Simulation summary

| crystal | symmetry | method | min. optical phonon freq. at Γ (imag. as negative) [1/cm] |
|---|---|---|---|
| CuNa$_{2}$CsO$_{2}$ | I4/mmm | PET-MAD-S 1.6+D3(BJ) (machine-learned potential) | 44.09 |
| Nb$_{2}$SnO$_{6}$ | C2/c | PET-OMAD-S (machine-learned potential) | 61.82 |